Calculated properties

At the r2SCAN+U level, Mg2TaWO6 in R3 shows a mean Bader basin volume (Mg) of 4.8 Å³, a mean Bader basin volume (Ta) of 9.0 Å³, a mean Bader basin volume (W) of 13.2 Å³ and a mean Bader basin volume (O) of 13.3 Å³.
At the DFT-r2SCAN level, MoW$_{6}$Zr in P4/mmm shows a mean Bader basin volume (Zr) of 12.4 Å³, a mean Bader basin volume (W) of 17.3 Å³ and a mean Bader basin volume (Mo) of 15.0 Å³.
At the r2SCAN+U level, BaCo3(P2O7)2 in P21/c shows a mean Bader basin volume (Ba) of 23.9 Å³, a mean Bader basin volume (Co) of 9.6 Å³, a mean Bader basin volume (P) of 2.8 Å³ and a mean Bader basin volume (O) of 14.4 Å³.
At the DFT-r2SCAN level, CrRh$_{2}$Se$_{4}$ in C2/m shows a mean Bader basin volume (Cr) of 11.1 Å³, a mean Bader basin volume (Rh) of 15.6 Å³ and a mean Bader basin volume (Se) of 23.2 Å³.
According to DFT-r2SCAN, B$_{2}$Rh$_{7}$Sn$_{3}$ in Cmmm has a mean Bader basin volume (Rh) of 15.9 Å³, a mean Bader basin volume (Sn) of 16.6 Å³ and a mean Bader basin volume (B) of 5.9 Å³.
According to DFT-r2SCAN, CaRu$_{4}$Sn$_{6}$ in I$\bar{4}$2m has a mean Bader basin volume (Ca) of 14.5 Å³, a mean Bader basin volume (Ru) of 20.1 Å³ and a mean Bader basin volume (Sn) of 23.1 Å³.
According to DFT-r2SCAN, ScZr2Ru in Imm2 has a mean Bader basin volume (Sc) of 12.5 Å³, a mean Bader basin volume (Zr) of 19.9 Å³ and a mean Bader basin volume (Ru) of 28.5 Å³.
According to DFT-r2SCAN, Sr2ScIr4Sn3 in P-4m2 has a mean Bader basin volume (Sr) of 18.5 Å³, a mean Bader basin volume (Sc) of 11.5 Å³, a mean Bader basin volume (Ir) of 27.5 Å³ and a mean Bader basin volume (Sn) of 20.8 Å³.